Simulation summary

Ag3Cl5 (C2/m) by PET-OMat-S (machine-learned potential) (remark: doubtful: it relaxed to a cell whose proportions differ from the given one's by over 8%) -> unit-cell volume 431.9 Å³, number of formula units Z 2
CsCdAs (P4/nmm) by PET-OMAD-S (machine-learned potential) -> volume of the conventional unit cell (Z = 2) 183.0 Å³
KInTe2O6 (Pnma) by r2SCANh -> unit cell volume (40 atoms) 647.2 Å³, volume per atom 16.18 Å³
Sc4Cu4K2S9 (C2/m) by r²SCAN -> conventional cell volume 727.7 Å³, number of atoms in the cell 38
Nb2O3 (C2/c) by SCAN+rVV10 -> unit cell volume (Z = 4) 223.9 Å³, volume per atom 11.19 Å³
Al4Cu2AsPSe4 (C222) by vdW-DF-C09 -> conventional cell volume 528.7 Å³, number of atoms in the cell 24
TaCrV8 (C2/m) by r²SCAN -> volume of the unit cell 270.8 Å³, number of atoms in the cell 20
InAl3O6 (R3) by BLYP -> volume of the conventional unit cell (hexagonal axes, 30 atoms) 299.2 Å³
V3AsP2 (Cmcm) by optB88-vdW -> cell volume (24 atoms) 342.9 Å³, volume per atom 14.29 Å³
CrH3 (Pm-3m) by MACE-MPA-0 (machine-learned potential) -> unit cell volume (Z = 1) 20.14 Å³, volume per atom 5.036 Å³
Mo8Ni3N12 (C2/m) by r²SCAN -> volume of the conventional unit cell (Z = 2) 488.1 Å³
Ca2Pt2Cd (Immm) by GGA-PBEsol -> volume of the unit cell (10 atoms) 217.9 Å³